## Zr5CoPb3 (space group P63/mcm), Co and Pb on each other's sites, charge: 0
r2SCAN results
energy cost of swapping two nearby atoms: 1.91 eV

## NbPt2Se4Te2 (space group Cm), -0.5% uniaxial strain along [010]
r2SCAN+rVV10 results
cell volume per atom: 23.8 A^3/atom

## intermetallic CaMgAg6 (space group Pmm2, No. 25)
r2SCAN results
zz component of the Ca electric-field-gradient tensor in its principal axis system: 0.61 ×10²¹ V/m²
quadrupole asymmetry parameter for calcium: 0.49
magnitude of the Ca quadrupole coupling constant: 0.605 MHz
frequency of the uppermost Ca NQR line: 0.126 MHz
zz component of the Mg electric-field-gradient tensor in its principal axis system: 0.24 ×10²¹ V/m²
quadrupole asymmetry parameter for magnesium: 0.01

## intermetallic Sc3MgCu2 (space group P4/mmm, No. 123)
r2SCAN results
phonon energy at which the cumulative resistivity at 77 K reaches 50% of its total: 6.2 meV